Computed values

crystal  symmetry  case  method  result
tetragonal ZrTi2N3  I4/mmm, no. 139  -  GGA-PBEsol  N(E) within ~0.2 eV of EF 0.374 states/eV per atom; VRH shear modulus G 175.7 GPa; VRH Young's modulus 434.6 GPa; C11 513.1 GPa; C12 214.8 GPa; C13 114.4 GPa
Fe3CoB4  Pm  -  r²SCAN  rigidity modulus 159 GPa; Young's modulus E 391 GPa; transverse contraction ratio 0.23; density 7.03 g/cm3; modulus of hydrostatic compression 236 GPa; elastic anisotropy (universal index) 0.24
YTixV1−xO3 (x = 0.25)  Pnma, no. 62  statistically disordered mixed crystal  r2SCAN+U  mixing enthalpy -6.8 meV/atom; ΔH_mix/[x(1 − x)] -0.182 eV per shared site; total spin moment per atom 0.35 μB per atom; density 5.47 g/cm3; V/V_Vegard − 1 0.0 %
orthorhombic Ga3InNb12  Pmmm, no. 47  -  r²SCAN  formation energy -0.19 eV/atom
AuAl  P4/nmm  -  r2SCAN+SOC  N(E) within ~0.4 eV of EF 0.260 states/eV per atom
NaLa(CO3)2  Pmc21  -  HSE  computed band gap Eg 6.63 eV
K2MoO3S  C2/m  -  r²SCAN  conduction-band effective mass along b 3.6 m_0; electron effective mass in a direction tilted 10 degrees from the perpendicular to the ab plane 7.8 m_0; electron effective mass along a direction 10° from [100] 16 m_0
orthorhombic BeCsSbSiTe2  P2221, no. 17  -  HSE06+D3  formation energy -0.40 eV/atom
orthorhombic GaInPSb  Pmn21, no. 31  -  r²SCAN  computed band gap Eg 0.00 eV
TlInZrBr6  P-31c  -  r2SCAN+rVV10  ⟨V_Bader⟩(Tl) 33.3 Å3; ⟨V_Bader⟩(In) 31.1 Å3; ⟨V_Bader⟩(Zr) 12.9 Å3; ⟨V_Bader⟩(Br) 39.8 Å3
monoclinic HgMoO4 (mercuric molybdate)  C2/c, no. 15  -  HSE  computed direct band gap 3.84 eV
monoclinic Ca4Sr7Ba  Cm, no. 8  -  r²SCAN  E_coh 1.85 eV/atom; density 2.39 g/cm3